Simulation summary

Rh$_2$ZnGe(110) slab [Fm-3m], Rh$_2$ZnGe-terminated, with Rh$_2$ZnGe beneath | DFT-r2SCAN | surface energy σ: 1.21 J m⁻²